Computed values

[PET-MAD-S 1.6 (machine-learned potential)] tetragonal AgAuPdCa (I-4m2, #119): shear modulus (Hill average) = 24.18 GPa, Young's modulus (Hill average) = 66.06 GPa, elastic constant C11 = 108.6 GPa, elastic constant C12 = 61.54 GPa, elastic constant C13 = 76.99 GPa, elastic constant C33 = 90.63 GPa
[PET-OMAD-S (machine-learned potential)] tetragonal BiLaO2Cl2 (P4mm, #99): shear modulus (Hill average) = 25.09 GPa, Young's modulus (Hill average) = 65.31 GPa, elastic constant C11 = 105.1 GPa, elastic constant C12 = 26.96 GPa, elastic constant C13 = 49.07 GPa, elastic constant C33 = 53.34 GPa
[PET-MAD-S 1.6 (machine-learned potential)] ZrNbPd12Sb2 (I4/mmm): shear modulus (Hill average) = 50.44 GPa, Young's modulus (Hill average) = 135.3 GPa, highest zone-centre vibration of the computed cell = 178.0 cm⁻¹, energy of mixing from ZrPd6Sb and NbPd6Sb in the P4/mmm structure = -2.051 meV/atom, Poisson's ratio (Hill average) = 0.342, longitudinal speed of sound in a polycrystal = 4.362 km/s
[PBEsol] monoclinic InSbTe3 (P2_1/m, #11): shear modulus (Hill average) = 10.17 GPa, Young's modulus (Hill average) = 26.90 GPa, Poisson's ratio (Hill average) = 0.322, longitudinal speed of sound in a polycrystal = 2.491 km/s, transverse speed of sound in a polycrystal = 1.275 km/s, elastic Debye temperature = 132.8 K
[PET-OMat-S (machine-learned potential)] monoclinic Ni4Pt3Co2Mn3 (P2/m, #10): shear modulus (Hill average) = 83.45 GPa, Young's modulus (Hill average) = 218.1 GPa, Poisson's ratio (Hill average) = 0.307, longitudinal speed of sound in a polycrystal = 5.001 km/s, transverse speed of sound in a polycrystal = 2.640 km/s, elastic Debye temperature = 376.2 K
[PET-OMat-S (machine-learned potential)] orthorhombic AlGa2Sb2As (Imm2, #44): shear modulus (Hill average) = 31.35 GPa, Young's modulus (Hill average) = 77.73 GPa, Poisson's ratio (Hill average) = 0.240, Vickers hardness (empirical estimate) = 4.733 GPa, longitudinal speed of sound in a polycrystal = 4.353 km/s, transverse speed of sound in a polycrystal = 2.547 km/s
[SevenNet-l3i5 (machine-learned potential)] monoclinic Cs5HBr2F2 (C2/m, #12): shear modulus (Hill average) = 6.53 GPa, Young's modulus (Hill average) = 16.55 GPa, highest zone-centre vibration of the computed cell = 758.4 cm⁻¹, Poisson's ratio (Hill average) = 0.268, longitudinal speed of sound in a polycrystal = 2.381 km/s, transverse speed of sound in a polycrystal = 1.341 km/s
[PET-OMat-S (machine-learned potential)] orthorhombic NbTi3Si2 (Cmcm, #63): shear modulus (Hill average) = 92.63 GPa, Young's modulus (Hill average) = 230.9 GPa, highest zone-centre vibration of the computed cell = 428.9 cm⁻¹, energy relative to the Fmm2 order = 0.223 meV/atom, Poisson's ratio (Hill average) = 0.246, longitudinal speed of sound in a polycrystal = 7.335 km/s